Calculations on Fe<sub>4</sub>Ta<sub>3</sub>Ti in P4/mmm, No. 123 with r2SCAN yield a resistivity times mean free path along worst axis of 18.1 ×10⁻¹⁶ Ω m² and a spin polarisation of current of 49 %.

With r2SCAN, we obtain for Al<sub>2</sub>CoTi in Cmcm, No. 63 a resistivity times mean free path along worst axis of 20.8 ×10⁻¹⁶ Ω m².